Within r2SCAN+rVV10, P2-CoNaO2 [P6_3/mmc, no. 194] is found to have a unit-cell volume (Z = 2) of 73.92 Å³.